Computed values

crystal; space group; theory; remark; result
NaCl-type sodium bromide; -; vdW-DF-cx; -; volume of the unit cell (8 atoms) 214.2 Å³
cubic RuV3; Fm-3m; LAK; -; "volume of the unit cell 219.3 Å³; number of atoms in the cell 16"
trigonal Pt2STe2Se; P3m1; DFT-LDA; -; "volume of the unit cell 125.3 Å³; number of formula units Z 1"
anatase-type ZrO2; I41/amd; DFT (PBEsol); -; volume of the unit cell (12 atoms) 170.7 Å³
tetragonal GaNiV; I4mm; r2SCAN meta-GGA; -; "volume of the unit cell 75.54 Å³; number of formula units Z 2"
cubic NiSeTe; P2_13; r2SCAN meta-GGA; -; "volume of the unit cell (12 atoms) 233.6 Å³; volume per atom 19.47 Å³"
trigonal Be2MgP2; P-3m1; CHGNet 0.3.0+D3(BJ) (machine-learned potential); -; "volume of the unit cell 68.79 Å³; number of atoms in the cell 5; volume per atom 13.76 Å³"
orthorhombic Al2In2N3As; Pmm2; PET-OMAD-S (machine-learned potential); -; volume of the unit cell (8 atoms) 122.1 Å³
In3AlAs4; P3m1; r2SCAN meta-GGA; -; "volume of the unit cell (8 atoms) 216.1 Å³; volume per atom 27.01 Å³"
h-BN-type zinc(II) oxide; P6_3/mmc; PET-OMat-S (machine-learned potential); -; "volume of the unit cell (4 atoms) 47.61 Å³; volume per atom 11.90 Å³"
211 MAX phase chromium aluminum carbide; -; r2SCAN+rVV10; -; volume of the unit cell (8 atoms) 89.44 Å³
Ca4CoCuAg2N2; I4/mmm; BEEF-vdW; -; volume of the unit cell (Z = 2) 387.7 Å³
Li2ZnI4; I-42m; r2SCAN+rVV10; -; "volume of the unit cell 479.2 Å³; number of atoms in the cell 14; volume per atom 34.23 Å³"
rhombohedral SnTiScNaO6; R3; MACE-MPA-0 (machine-learned potential); -; "volume of the unit cell (hexagonal axes) 355.3 Å³; number of formula units Z 3; volume per atom 11.84 Å³"
Re5Si; Cmmm; AM05; -; "volume of the unit cell 170.3 Å³; number of atoms in the cell 12"
monoclinic SnSSe; P2_1/m; PBE+D3(BJ); -; "volume of the unit cell 144.4 Å³; number of atoms in the cell 6; volume per atom 24.07 Å³"
calcium metagermanate perovskite; Pnma; r2SCAN meta-GGA; -; volume of the unit cell (20 atoms) 208.5 Å³
tetragonal RhCoFe6; P4/mmm; r2SCAN meta-GGA; -; "volume of the unit cell 96.32 Å³; number of atoms in the cell 8"
triclinic WHf7O16; P1; r2SCAN meta-GGA; -; "volume of the unit cell 264.7 Å³; number of formula units Z 1"
hexagonal SnVH; P-6m2; MACE-MPA-0 (machine-learned potential); doubtful: it relaxed to a cell whose proportions differ from the given one's by over 8%; volume of the unit cell (Z = 1) 38.89 Å³
orthorhombic PdTa5; Cmmm; r2SCAN meta-GGA; -; "volume of the unit cell 208.8 Å³; number of formula units Z 2; volume per atom 17.40 Å³"
Ba2PdPt2; Cmce; r2SCAN meta-GGA; -; "volume of the unit cell (Z = 4) 505.0 Å³; volume per atom 25.25 Å³"
beta-InSe; P63/mmc; PBE+D3(BJ); -; volume of the unit cell (8 atoms) 236.3 Å³
double perovskite barium magnesium tungstate; -; PET-OMat-S (machine-learned potential); -; volume of the unit cell (Z = 4) 557.2 Å³
LiTiSi2O6; C2/c; r2SCAN+D3(BJ); -; "volume of the unit cell 415.2 Å³; number of formula units Z 4"
B1 calcium selenide; -; DFT (PBE); -; volume of the unit cell (Z = 4) 213.8 Å³
trigonal Ga2InAs2Sb; P3m1; DFT (PBE); -; "volume of the unit cell 167.2 Å³; number of formula units Z 1"
Lu2IClBr4; P1; HSE06+D3(BJ); -; "volume of the unit cell 263.5 Å³; number of formula units Z 1"
rhombohedral Sn8SSe3Te4; R-3m; r2SCAN meta-GGA; -; "volume of the unit cell (hexagonal axes) 1398 Å³; number of formula units Z 3; volume per atom 29.12 Å³"
rhombohedral Nb4CN3; R-3m; r2SCAN meta-GGA; -; "volume of the unit cell (hexagonal axes) 262.8 Å³; number of atoms in the cell 24; volume per atom 10.95 Å³"
triclinic SnMnLaSrO6; P1; r2SCAN+U; -; volume of the unit cell (20 atoms) 257.0 Å³
ScAlSb2; R3m; DFT (PBE); -; volume of the unit cell (hexagonal axes, 12 atoms) 395.3 Å³